First-principles data

With DFT-r2SCAN, we obtain for Pr3Pt2 (R-3, No. 148) a CIELAB lightness L* of 79, a CIE 1976 a* coordinate of 1, a b* coordinate in CIELAB colour space of 12 and a chroma in the CIE L*a*b* colour space of 12.
With DFT (LDA), we obtain for Ba2ScNaO4 (P4/mmm, No. 123) (remark: doubtful) an average high-frequency dielectric constant of 4.809 and a directionally averaged long-wavelength refractive index of 2.193.
With r²SCAN with hybrid band edges, we obtain for Zr0.8La0.2O1.16N0.5 on 4H-SiC (remark: a learned potential made the glass; this method failed a lab check: barrier for electrons) a conduction band offset (Zr0.8La0.2O1.16N0.5 relative to 4H-SiC) of -0.371 eV.
Calculations on NaCrVCl6 (P-31c, No. 163) with DFT-HSE06 yield a magnitude of the largest Cr magnetic moment within atomic spheres of 2.82 Bohr magnetons and a magnitude of the largest V magnetic moment within atomic spheres of 2.49 Bohr magnetons.
With DFT-r2SCAN, we obtain for ThIrBC (P4/nmm, No. 129) a ρλ figure of merit along the worst transport axis of 25.4 ×10⁻¹⁶ Ω m².
With DFT-r2SCAN, we obtain for YRuGe2 (P2_1/m, No. 11) a stiffness coefficient c46 of -3.1 GPa.
Calculations on Cs2KSbBr6 (P2_1/c, No. 14) with r²SCAN+rVV10 yield a K NQCC (absolute value) of 0.620 MHz, a highest K NQR frequency of 0.321 MHz, an electric field gradient Vzz at Sb of -0.80 ×10²¹ V/m², a η of the EFG at Sb of 0.50, a Sb NQCC (absolute value) of 10.5 MHz and a highest Sb NQR frequency of 3.02 MHz.
Calculations on the W2Tc3 (301) surface (P4_2/mnm, No. 136) with DFT-r2SCAN yield a surface formation energy of 3.26 J/m^2.
With r²SCAN + spin-orbit coupling, we obtain for MnPt9Ga2 (P4/mmm, No. 123) a spin contribution to the magnetization of 0.30 T.
Calculations on CaAl2O(BO3)2 (R-3c) with r²SCANh yield an atomic volume of 13.0 A^3/atom.
With r²SCAN+rVV10 with HSE06 band edges, we obtain for interstitial H in kermesite (Sb2OS2) (P-1) (in the growth that favours it most) (remark: further charges may be stable) a formation energy ΔEf with the Fermi level at the center of the bandgap of 0.51 eV.
Calculations on YCoBC (P4/nmm, No. 129) with r²SCAN + spin-orbit coupling yield a Co orbital magnetic moment (spin quantization axis along a) of 0.065 Bohr magnetons.